Ga2AlVO6 in C2/c / r2SCAN+U / rms displacement along one axis at 298 K (Ga) 0.062 Å / rms displacement along one axis at 298 K (Al) 0.061 Å / rms displacement along one axis at 298 K (V) 0.058 Å / rms displacement along one axis at 298 K (O) 0.069 Å
FeGaIrO6 in P-31c / r2SCAN+U / rms displacement along one axis at 298 K (Fe) 0.070 Å / rms displacement along one axis at 298 K (Ga) 0.067 Å / rms displacement along one axis at 298 K (Ir) 0.052 Å / rms displacement along one axis at 298 K (O) 0.071 Å